Computed values

NiTi2S4 in Fd-3m was studied in r²SCAN, where its field gradient Vzz (Ni) equals 0.00 ×10²¹ V/m², its field gradient Vzz (Ti) equals 1.29 ×10²¹ V/m², its field gradient's asymmetry (Ti) equals 0.00, its quadrupole coupling size (Ti) equals 7.68 MHz, its highest NQR line (Ti) equals 1.65 MHz and its field gradient Vzz (S) equals 1.68 ×10²¹ V/m².
Ca4PbPo5 in I4/mmm was studied in r2SCAN shifted to the HSE06 gap+SOC, where its refractive index at long wavelengths equals 4.01, its electronic permittivity equals 16.1, its refractive index at 589 nm equals 2.69, its birefringence at long wavelengths equals 1.381, its birefringence at 589 nm equals 1.490 and its onset of direct absorption at 1 per μm equals 0.44 eV.
Within r2SCAN+rVV10, the Mo3B2(100)/Ba3P4(110) interface (remark: this method failed a lab check: work of separation) is found to have a work of separation of 2.58 J/m².
Within r²SCAN, a (100)-oriented cubic NiP2 surface in Pa-3 (spin polarization neglected) is found to have a surface energy of 1.14 J/m2.